{"formula": "tetragonal InTiHf₂C", "sg": "P4/mmm", "xc": "r2SCAN", "resistivity times mean free path, ρλ (along c) [10⁻¹⁶ Ω m²]": 21.47}
{"formula": "trigonal ZnAuTi", "sg": "P3̄m1", "case": "same cell size and shape as TiRhZn", "xc": "r2SCAN", "resistivity times mean free path, ρλ (along c) [10⁻¹⁶ Ω m²]": 7.525}
{"formula": "tetragonal ZnNb₂", "sg": "I4/mmm", "xc": "r2SCAN", "resistivity times mean free path, ρλ (along c) [10⁻¹⁶ Ω m²]": 8.125}
{"formula": "tetragonal MgSrSi₃", "sg": "I4̄m2", "case": "same cell size and shape as SrMgAl₃", "xc": "PBEsol", "resistivity times mean free path, ρλ (along c) [10⁻¹⁶ Ω m²]": 24.40}